Computed values

r2SCAN gives wurtzite aluminum nitride [P6_3mc] a magnetic moment per formula unit of 0.00 μB.